Calculated properties

LaIr5PbB2 (R-3m) (no spin) was studied in r2SCAN, where its D_calc equals 15.64 g/cc, its E_coh per atom equals 6.50 eV/atom and its DOS at the Fermi level equals 0.59 per eV per atom.

Within PBEsol, RuCuNb2 (P4/mmm) is found to have a D_calc of 9.611 g/cc, an avg. NN distance rNN of 2.706 angstrom, a lattice parameter a of 2.970 angstrom, a cell parameter along the c axis of 6.865 angstrom and an average of the 14 shortest interatomic distances from the Nb site of 2.889 angstrom.

Within r2SCAN, CaCo2B2 (Cccm) is found to have a D_calc of 4.93 g/cc, a ΔE vs. competing phases of 34 meV/atom, an E_coh per atom of 5.10 eV/atom and a DOS at the Fermi level of 0.14 per eV per atom.

V2Fe4ZnSn (P4/mmm) was studied in r2SCAN, where its D_calc equals 7.77 g/cc, its ΔE vs. competing phases equals 142 meV/atom, its E_coh per atom equals 4.05 eV/atom and its DOS at the Fermi level equals 0.42 per eV per atom.

Within PBE, B2 LuMg (Pm-3m) is found to have a D_calc of 6.40 g/cc, a ΔE vs. competing phases of -3 meV/atom, an E_coh per atom of 2.87 eV/atom and a DOS at the Fermi level of 1.17 per eV per atom.

trigonal Nb2Rh6B (P-3m1) was studied in r2SCAN, where its D_calc equals 10.88 g/cc, its E_coh per atom equals 6.26 eV/atom and its DOS at the Fermi level equals 0.687 per eV per atom.

Ca2CoVO5 (Ima2) was studied in r²SCAN+U, where its D_calc equals 4.08 g/cc and its ΔE vs. competing phases equals 72 meV/atom.

rhombohedral Ca2Ti3N5 (R-3m) was studied in r2SCAN, where its D_calc equals 4.42 g/cc, its ΔE vs. competing phases equals 21 meV/atom, its E_coh per atom equals 5.89 eV/atom and its DOS at the Fermi level equals 0.20 per eV per atom.

Within r2SCAN, monoclinic ZrNF (P21/c) is found to have a D_calc of 5.43 g/cc, a ΔE vs. competing phases of -100 meV/atom and an E_coh per atom of 6.62 eV/atom.

Within r2SCAN, Na5GaO4 (P42mc) is found to have a D_calc of 2.92 g/cc and an E_coh per atom of 3.61 eV/atom. In experiments on Na5GaO4 (orthorhombic, Pbca), the density is 3.04 g/cm³.

AcCuBi2 (P4/nmm) was studied in r²SCAN+rVV10, where its D_calc equals 10.41 g/cc, its ΔE vs. competing phases equals 21 meV/atom, its E_coh per atom equals 3.89 eV/atom and its DOS at the Fermi level equals 0.32 per eV per atom.

Within r²SCAN+rVV10, trigonal Cs2ThBr6 (P-3m1) is found to have a D_calc of 4.79 g/cc, a ΔE vs. competing phases of -74 meV/atom and an E_coh per atom of 3.96 eV/atom.